Calculated properties

r²SCAN+U, scaled to measurement gives La2ZnSnO6 in P21/c a r²SCAN+U emission energy Eem of Mn²⁺ of 1.79 eV.